Within HSE06 hybrid DFT, AgBiCr2O8 in P-3m1 is found to have a theoretical least direct gap of 3.10 eV, a theoretical band gap with spin-orbit coupling of 2.74 eV and a theoretical least direct gap with spin-orbit coupling of 2.87 eV. Within r2SCAN meta-GGA, La2Co3ZnGe4 in P-4m2 is found to have a states at the Fermi level of 0.62 per eV per atom. Within r2SCAN+rVV10, RbTlY2S4 in P-6m2 is found to have an energy of formation of -1.96 eV/atom. hexagonal CaAuAs (calcium gold arsenide) in #187 was studied in DFT (PBEsol), where its density of states within about 0.2 eV of the Fermi level equals 0.294 states/eV per atom, its mean Fermi velocity equals 4.639 10⁵ m/s, its shear modulus (Hill average) equals 27.57 GPa, its Young's modulus (Hill average) equals 72.92 GPa, its elastic constant C11 equals 152.6 GPa and its elastic constant C12 equals 96.48 GPa. orthorhombic C2 Ge1 Nb4 in #63 was studied in r2SCAN meta-GGA, where its resistivity times mean free path along worst axis equals 23.1 ×10⁻¹⁶ Ω m². A vanadium substitutional on Ti in cubic Zn2Ti3O8 (zinc titanium oxide) in #212 was studied in the study of a defect in DD-RSH-CAM (with r2SCAN's lattice and size correction), where its defect's acceptor level by DD-RSH-CAM, above the valence-band top equals 3.51 eV and its defect's deepest level by DD-RSH-CAM, from the nearer band edge equals 2.45 eV. Within r2SCAN+rVV10, trigonal Bi2In2S5 (bismuth indium sulfide) in #164 is found to have a bulk modulus of 42 GPa. Within HSE06 hybrid DFT, BiInO3 in Pna21 is found to have a theoretical band gap of 4.18 eV.